DFT results

Compound  Symmetry  Method  Remark  Result
orthorhombic lanthanum manganese lead oxide (La3MnPbO8)  No. 63  DFT (r2SCAN)  another spin order may be lower  total magnetic moment 1.99 μB per formula unit
Fe2CoGa  Fm-3m  DFT (LDA)  -  magnetic moment 5.45 μB per formula unit
monoclinic lutetium cobalt carbide (LuCoC)  No. 14  DFT-PBEsol  -  magnetic moment 0.00 μB per formula unit
orthorhombic manganese antimonide (MnSb4)  No. 69  DFT (r2SCAN)  -  magnetic moment 0.00 μB per formula unit
orthorhombic calcium lanthanum rhenium carbide (CaLaReC2)  No. 62  DFT (r2SCAN)  -  magnetic moment per formula unit 0.00 μB
monoclinic ytterbium ruthenium oxide (Yb5Ru2O12)  No. 12  DFT (r2SCAN)  -  total spin moment per formula unit 0.00 μB
antiperovskite lithium oxybromide  -  r²SCAN+rVV10  -  net moment 0.00 μB/formula unit
rhombohedral CuCrS2 (copper chromium disulfide)  No. 160  PBEsol+U  other calculations of this phase find no net moment  magnetic moment per formula unit 3.0 μB
cubic VMo3 intermetallic  No. 225  DFT (r2SCAN)  -  total magnetic moment 0.00 μB/formula unit
monoclinic lanthanum copper palladium oxide (La15Cu16PdO48)  No. 8  r²SCAN+U  the magnetic order is undecided  total magnetic moment 1.00 μB per formula unit
HfZr7Mo16O64  C2/m  rev-vdW-DF2  -  net moment 0.00 μB/formula unit
tetragonal AlF4HK2  No. 123  hybrid DFT (HSE06)  -  net moment per formula unit 0.00 μB
LaGaTe2  P21/m  r²SCAN+rVV10  -  total magnetization per formula unit 0.00 μ_B
monoclinic neptunium tantalum oxide (NpTaO4)  No. 15  DFT (r2SCAN)  -  total magnetic moment per formula unit 0.00 μB
rhombohedral cadmium manganese sulfide (CdMnS2)  No. 160  revPBE  not the ground state  total magnetization per formula unit 5.0 μ_B
orthorhombic B4FeNi4Pd2Ru  No. 38  DFT (r2SCAN)  another spin order may be lower  magnetic moment 3.08 μB/formula unit
Ni11O18  C2/m  r²SCAN+U  -  total magnetic moment per formula unit 0.00 μB
Hf2TaMn3  R-3m  DFT (LDA)  another spin order may be lower  total spin moment per formula unit 1.89 μB
hexagonal erbium nickel boride (Er3Ni13B2)  No. 191  DFT (r2SCAN)  4f moments left out; the magnetic order is undecided  total magnetic moment 0.00 μB/formula unit
D019 Fe3Ge  -  BEEF-vdW  -  total spin moment 6.57 μB per formula unit
tetragonal cesium platinum oxide (CsPt2O4)  No. 88  DFT-PBEsol  -  net magnetic moment 0.00 μB/formula unit
full-Heusler AuBiSr2  -  r²SCAN+rVV10  -  net magnetic moment 0.00 μB per formula unit
rhombohedral B2O6VW  No. 148  r²SCAN+U  -  total magnetization 5.0 μB per formula unit
tetragonal vanadium nickel arsenide (VNi5As)  No. 123  DFT-PBEsol  another spin order may be lower  magnetic moment per formula unit 0.88 μB
tetragonal potassium sodium telluride (K2Na4Te3)  No. 139  DFT (r2SCAN)  -  magnetic moment 0.00 μB/formula unit
orthorhombic BrEu3O4  No. 63  DFT (r2SCAN)  -  magnetic moment per formula unit 18.0 μB
cubic lithium yttrium nitride (Li3YN2)  No. 206  DFT (r2SCAN)  -  total magnetic moment 0.00 μB per formula unit
SrFe2As2  I4/mmm  AM05  -  magnetic moment 0.00 μB/formula unit
orthorhombic lutetium manganese silicide (Lu2MnSi4)  No. 38  DFT (r2SCAN)  -  magnetic moment per formula unit 0.00 μB
orthorhombic Sm2ZnGa3 intermetallic  No. 69  DFT (r2SCAN)  4f moments left out  net magnetic moment 0.00 μB/formula unit
triclinic rhodium zirconium oxide (RhZr7O16)  No. 1  DFT (r2SCAN)  the magnetic order is undecided  net magnetic moment 1.00 μB/formula unit
MgB4  Pnma  SCAN  -  magnetic moment 0.00 μB per formula unit